Ba2Zn4Ge3Bi [P-4m2] / DFT (r2SCAN) / mean net atomic charge of Ba from Bader analysis: 1.26 e / mean net atomic charge of Zn from Bader analysis: 0.09 e / mean net atomic charge of Ge from Bader analysis: -0.81 e / mean net atomic charge of Bi from Bader analysis: -0.42 e
Ba2CdBi2 [Cmc21] / PET-OMat-S (machine-learned potential) / lowest ω_opt(Γ) (< 0 if imaginary): 36.56 cm⁻¹
HfVMo2N4 [P3m1], (0001) in-plane biaxial strain of +0.5% / DFT (r2SCAN) / volume per atom: 10.2 Å³/atom
Ba4Zr3TiO12 [P4/mmm], positive charge carriers (holes) / r²SCAN + spin-orbit coupling / Seebeck coefficient at 900 K and a carrier concentration of 1e+18 cm⁻³: 849 uV/K / Seebeck coefficient at 900 K and a carrier concentration of 1e+19 cm⁻³: 650 uV/K / Seebeck coefficient at 900 K and a carrier concentration of 1e+20 cm⁻³: 452 uV/K / Seebeck coefficient at 900 K and a carrier concentration of 1e+21 cm⁻³: 255 uV/K